DFT results

Q: What does HSE06+SOC give for electrons in 15R-SiC?
A: The highest power factor over relaxation time (300 K) is 8.5 ×10¹⁰ W/(m K² s), the highest power factor over relaxation time (600 K) is 23 ×10¹⁰ W/(m K² s) and the highest power factor over relaxation time (900 K) is 40 ×10¹⁰ W/(m K² s).

Q: What does r2SCAN meta-GGA give for the Ta-Fe-Ru compound Ta3Fe2Ru (No. 123)?
A: The bulk modulus is 232 GPa.

Task: estimate the HSE06 hybrid DFT result for Cu at the Zn position in Zn3P2S8 (No. 118) (site 2a at 0 0 0).
Answer: transition level above valence band (0/-1) 0.73 eV and transition level below conduction band (0/-1) 2.72 eV

Task: estimate the r2SCAN meta-GGA result for the W-Pt-Al-Cu compound W2Pt2AlCu (No. 11) (-3% biaxial strain in the (001) plane, other dimensions held).
Answer: mean distance to the nearest neighbour 2.581 Å, shortest distance from W to its first shell of neighbours 2.644 Å and longest distance from W to its first shell of neighbours 2.933 Å

Task: estimate the HSE06 hybrid DFT result for C16H12FeN8 (No. 15).
Answer: calculated least direct gap 2.73 eV and calculated band gap with spin-orbit coupling 2.73 eV

Task: estimate the DFT (PBEsol) result for Sr6S5Se (No. 12) (+2.25% biaxial strain in the (001) plane).
Answer: lowest optical phonon at the zone centre (negative if imaginary) 91.42 cm⁻¹

Q: What does GFN1-xTB (tight binding) give for ordered In0.2Ga0.8P0.6As0.4 (No. 160) (at 1.5 GPa) (remark: without LO-TO splitting)?
A: The top optical phonon is 375 cm-1.

Q: What does G₀W₀@r2SCAN, before the exciton give for the strontium zinc tin selenide SrZnSnSe4 (No. 40)?
A: The calculated band gap by G0W0, before the exciton is 3.07 eV.